Calculated properties

- MgSeO3 (R-3, no. 148): Boltzmann equation in r2SCAN share of the lattice thermal conductivity that is tunnelling between modes at 300 K by the Boltzmann equation in r2SCAN 19.28 %, ratio of the best direction's lattice thermal conductivity to the worst's at 300 K by the Boltzmann equation in r2SCAN 1.29, lattice thermal conductivity in its worst direction at 300 K by the Boltzmann equation in r2SCAN 2.46 W/(m K), mean width of the phonons, as a share of their frequency, at 300 K by the Boltzmann equation in r2SCAN 3.02 %, mean lattice thermal conductivity in r2SCAN at 300 K 2.7 W/(m K)
- WSn4O11 (P2_1/c, no. 14): Boltzmann equation in r2SCAN share of the lattice thermal conductivity that is tunnelling between modes at 300 K by the Boltzmann equation in r2SCAN 4.86 %, mean width of the phonons, as a share of their frequency, at 300 K by the Boltzmann equation in r2SCAN 0.88 %
- Zn2TeSe (R3m): Boltzmann equation in r2SCAN+rVV10 share of the lattice thermal conductivity that is tunnelling between modes at 300 K by the Boltzmann equation in r2SCAN 1.00 %, ratio of the best direction's lattice thermal conductivity to the worst's at 300 K by the Boltzmann equation in r2SCAN 1.06, lattice thermal conductivity in its worst direction at 300 K by the Boltzmann equation in r2SCAN 11.53 W/(m K), mean width of the phonons, as a share of their frequency, at 300 K by the Boltzmann equation in r2SCAN 1.10 %, mean lattice thermal conductivity in r2SCAN with dispersion forces at 300 K 12.0 W/(m K)
- MgCa2Li4Si2N6 (C2/m, no. 12): Boltzmann equation in r2SCAN share of the lattice thermal conductivity that is tunnelling between modes at 300 K by the Boltzmann equation in r2SCAN 7.00 %, ratio of the best direction's lattice thermal conductivity to the worst's at 300 K by the Boltzmann equation in r2SCAN 1.67, lattice thermal conductivity in its worst direction at 300 K by the Boltzmann equation in r2SCAN 5.95 W/(m K), mean width of the phonons, as a share of their frequency, at 300 K by the Boltzmann equation in r2SCAN 2.20 %, mean lattice thermal conductivity in r2SCAN at 300 K 7.4 W/(m K)
- BaIn2Te4 (Cccm): Boltzmann equation in r2SCAN share of the lattice thermal conductivity that is tunnelling between modes at 300 K by the Boltzmann equation in r2SCAN 5.46 %, ratio of the lattice thermal conductivity in r2SCAN at 300 K in the best direction to that in the worst 1.83, lattice thermal conductivity in r2SCAN at 300 K in the worst direction 0.98 W/(m K), mean width of the phonons, as a share of their frequency, in r2SCAN at 300 K 1.8 %, mean lattice thermal conductivity at 300 K by the Boltzmann equation in r2SCAN 1.25 W/(m K)
- Cu2InAlTe4 (I-4): Boltzmann equation in r2SCAN share of the lattice thermal conductivity that is tunnelling between modes at 300 K by the Boltzmann equation in r2SCAN 0.96 %, ratio of the lattice thermal conductivity in r2SCAN at 300 K in the best direction to that in the worst 1.08, lattice thermal conductivity in r2SCAN at 300 K in the worst direction 7.07 W/(m K), mean width of the phonons, as a share of their frequency, in r2SCAN at 300 K 1.2 %, mean lattice thermal conductivity at 300 K by the Boltzmann equation in r2SCAN 7.43 W/(m K)
- diamond cubic Si (Fd-3m): Boltzmann equation in r2SCAN share of the lattice thermal conductivity that is tunnelling between modes at 300 K by the Boltzmann equation in r2SCAN 1.00 %, ratio of the best direction's lattice thermal conductivity to the worst's at 300 K by the Boltzmann equation in r2SCAN 1.00, lattice thermal conductivity in its worst direction at 300 K by the Boltzmann equation in r2SCAN 159.71 W/(m K), mean width of the phonons, as a share of their frequency, at 300 K by the Boltzmann equation in r2SCAN 0.30 %, mean lattice thermal conductivity in r2SCAN at 300 K 159.7 W/(m K) [measured: thermal conductivity = 150 W/(m K) (bulk)]
- β-Zr2N2S: Boltzmann equation in r2SCAN share of the lattice thermal conductivity that is tunnelling between modes at 300 K by the Boltzmann equation in r2SCAN 0.73 %, ratio of the best direction's lattice thermal conductivity to the worst's at 300 K by the Boltzmann equation in r2SCAN 1.92, lattice thermal conductivity in its worst direction at 300 K by the Boltzmann equation in r2SCAN 11.65 W/(m K), mean width of the phonons, as a share of their frequency, at 300 K by the Boltzmann equation in r2SCAN 0.81 %, mean lattice thermal conductivity at 300 K by the Boltzmann equation in r2SCAN 18.78 W/(m K)
- InAsSe (Pnma): Boltzmann equation in r2SCAN+rVV10 share of the lattice thermal conductivity that is tunnelling between modes at 300 K by the Boltzmann equation in r2SCAN 1.00 %, ratio of the best direction's lattice thermal conductivity to the worst's at 300 K by the Boltzmann equation in r2SCAN 11.63, lattice thermal conductivity in its worst direction at 300 K by the Boltzmann equation in r2SCAN 0.93 W/(m K), mean width of the phonons, as a share of their frequency, at 300 K by the Boltzmann equation in r2SCAN 1.40 %, mean lattice thermal conductivity at 300 K by the Boltzmann equation in r2SCAN 5.32 W/(m K)
- PoSe2 (C2/m, no. 12): Boltzmann equation in r2SCAN+rVV10 share of the lattice thermal conductivity that is tunnelling between modes at 300 K by the Boltzmann equation in r2SCAN 2.27 %, ratio of the best direction's lattice thermal conductivity to the worst's at 300 K by the Boltzmann equation in r2SCAN 3.47, lattice thermal conductivity in its worst direction at 300 K by the Boltzmann equation in r2SCAN 1.05 W/(m K), mean width of the phonons, as a share of their frequency, at 300 K by the Boltzmann equation in r2SCAN 3.13 %, mean lattice thermal conductivity at 300 K by the Boltzmann equation in r2SCAN 2.73 W/(m K)
- corundum-type Lu2S3: Boltzmann equation in r2SCAN share of the lattice thermal conductivity that is tunnelling between modes at 300 K by the Boltzmann equation in r2SCAN 2.03 %, ratio of the best direction's lattice thermal conductivity to the worst's at 300 K by the Boltzmann equation in r2SCAN 1.29, lattice thermal conductivity in its worst direction at 300 K by the Boltzmann equation in r2SCAN 5.93 W/(m K), mean width of the phonons, as a share of their frequency, at 300 K by the Boltzmann equation in r2SCAN 1.73 %, mean lattice thermal conductivity in r2SCAN at 300 K 6.5 W/(m K)
- Cd2MgS3 (Imm2, no. 44): Boltzmann equation in r2SCAN+rVV10 share of the lattice thermal conductivity that is tunnelling between modes at 300 K by the Boltzmann equation in r2SCAN 1.20 %, ratio of the best direction's lattice thermal conductivity to the worst's at 300 K by the Boltzmann equation in r2SCAN 1.59, lattice thermal conductivity in its worst direction at 300 K by the Boltzmann equation in r2SCAN 6.56 W/(m K), mean width of the phonons, as a share of their frequency, at 300 K by the Boltzmann equation in r2SCAN 1.24 %, mean lattice thermal conductivity in r2SCAN with dispersion forces at 300 K 8.13 W/(m K)